{"formula": "Ga2MgPt2Sr", "sg": "P-3m1, #164", "xc": "DFT (r2SCAN)", "V/N [Å^3/atom]": 20.2}